[PBEsol+DMFT] Heusler NbCo2Al in Fm-3m: Sommerfeld coefficient γ = 25.528 mJ/(mol K²)
[PBEsol+DMFT] cubic Mo12SnPb3 in Fm-3: Sommerfeld coefficient γ = 25.33 mJ/(mol K²)